| Crystal | Symmetry | System | Functional | Density of states within about 0.2 eV of the Fermi energy [states/eV per atom] |
|---|---|---|---|---|
| Y2Zn2Co | Immm | under an applied pressure of 15 GPa | AM05 | 0.586 |
| HfNbLiCuSn4 | Pmm2 | with the lattice vectors of HfZrLiCuSn4 | r2SCAN | 0.254 |
| WAl | - | (001) film, about 11 Å thick | LDA | 0.565 |
| Y3Au2Pd3 | P-62m | - | SG4 | 0.425 |